Computed values

r2SCAN meta-GGA predicts that CoNb in No. 63 (remark: The state that began with all its spins parallel has lost its moments, and lies 30 meV per spin above this order in r2SCAN, which is far less than parallel spins do in the model. So its spins don't follow the model, and none of these values can be relied on) has a Néel transition temperature of 279 K, a mean-field estimate of the ordering temperature of 353 K, a spin-wave bandwidth of 376 meV, a max. magnon speed of 130 km/s and a smallest spin wave velocity of 72 km/s.
r²SCAN+U predicts that F₅O₇V₄ in No. 1 has a Néel transition temperature of 2.9 K, a mean-field estimate of the ordering temperature of 12 K, a TCW of -9.9 K, a spin-wave bandwidth of 6.6 meV, a max. magnon speed of 4.6 km/s and a smallest spin wave velocity of 0.59 km/s.